Computed values

Q: What does r2SCAN+rVV10 give for K3Pu3S8Sb [R-3m]?
A: The NN Sb–S separation is 2.75 Å, the NN Pu–S separation is 2.76 Å and the NN K–S separation is 3.17 Å.

Q: What does DFT-r2SCAN give for AgMgSn2Sr [I-4m2]?
A: The minimum Sn–Sn interatomic distance is 2.83 Å, the NN Ag–Sn separation is 2.85 Å, the NN Mg–Sn separation is 2.85 Å and the NN Sr–Sn separation is 3.58 Å.

Task: estimate the DFT-r2SCAN result for Y2HfNbN4 [P2/m].
Answer: NN Hf–N separation 2.25 Å, NN Nb–N separation 2.26 Å and NN Y–N separation 2.40 Å

Q: What does DFT-r2SCAN give for Ag3BS4 [Pmn21]?
A: The NN B–S separation is 1.90 Å and the NN Ag–S separation is 2.46 Å.

Task: estimate the DFT-r2SCAN result for Pd3ScZn2 [Cmmm].
Answer: NN Pd–Zn separation 2.66 Å and NN Sc–Pd separation 2.73 Å

Q: What does DFT-r2SCAN give for AuCaPtSb2 [P21/m]?
A: The NN Pt–Sb separation is 2.60 Å, the NN Au–Sb separation is 2.79 Å and the NN Ca–Au separation is 3.20 Å.

Q: What does r2SCAN+rVV10 give for Br6NaPuSc [P-31c]?
A: The NN Sc–Br separation is 2.68 Å, the NN Pu–Br separation is 2.94 Å and the NN Na–Br separation is 2.95 Å.

Task: estimate the DFT-r2SCAN result for Co5Pd [Cmmm].
Answer: minimum Co–Co interatomic distance 2.45 Å and NN Co–Pd separation 2.57 Å

Task: estimate the DFT-r2SCAN result for AgPd [Pmmn].
Answer: NN Pd–Ag separation 2.78 Å

Q: What does DFT-r2SCAN give for GdO8P2Y [I-4m2]?
A: The NN P–O separation is 1.54 Å, the NN Y–O separation is 2.33 Å and the NN Gd–O separation is 2.34 Å.

Task: estimate the r2SCAN+U result for CuNiPuO6 [P42nm].
Answer: NN Cu–O separation 1.96 Å, NN Ni–O separation 1.98 Å and NN Pu–O separation 2.00 Å

Q: What does DFT-r2SCAN give for AgPt2V [P4/mmm]?
A: The NN V–Pt separation is 2.65 Å and the minimum Ag–Ag interatomic distance is 2.79 Å.

Q: What does DFT-r2SCAN give for Sr2Ag3Al4Si [P-4m2]?
A: The NN Ag–Al separation is 2.63 Å, the NN Al–Si separation is 2.63 Å and the NN Sr–Ag separation is 3.35 Å.

Task: estimate the DFT-r2SCAN result for C2ScW [R-3m].
Answer: NN W–C separation 2.17 Å and NN Sc–C separation 2.29 Å

Q: What does DFT-r2SCAN give for Ni2ZnZr [Fm-3m]?
A: The NN Ni–Zn separation is 2.62 Å and the NN Zr–Ni separation is 2.62 Å.

Q: What does DFT-r2SCAN give for Sb2Ti3 [Pnma]?
A: The NN Ti–Sb separation is 2.76 Å.

Q: What does r2SCAN+U give for AgCrF6 [P-1]?
A: The NN Cr–F separation is 1.78 Å and the NN Ag–F separation is 2.10 Å.

Q: What does DFT-r2SCAN give for AlBaPt [Pnma]?
A: The NN Pt–Al separation is 2.47 Å and the NN Ba–Pt separation is 3.35 Å.

Task: estimate the DFT-r2SCAN result for Cu12GaGe3 [P4/mmm].
Answer: minimum Cu–Cu interatomic distance 2.59 Å, NN Cu–Ga separation 2.59 Å and NN Cu–Ge separation 2.59 Å

Task: estimate the DFT-r2SCAN result for Fe7Ge6Sc4 [Im-3m].
Answer: NN Fe–Ge separation 2.46 Å and NN Sc–Fe separation 2.81 Å

Q: What does DFT-r2SCAN give for Ge2Mg2Ni3 [Pmma]?
A: The NN Ni–Ge separation is 2.33 Å and the NN Mg–Ni separation is 2.54 Å.

Task: estimate the r2SCAN+rVV10 result for Br3InSn [R-3].
Answer: NN Sn–Br separation 2.77 Å and NN In–Br separation 3.22 Å

Task: estimate the DFT-r2SCAN result for CuGaPdSc [F-43m].
Answer: NN Pd–Ga separation 2.71 Å, NN Sc–Cu separation 2.71 Å and NN Sc–Pd separation 2.71 Å

Task: estimate the DFT-r2SCAN result for Ce2Hf2O5S2 [I4/mmm].
Answer: NN Hf–O separation 1.94 Å, NN Ce–O separation 2.58 Å and NN Ce–S separation 2.94 Å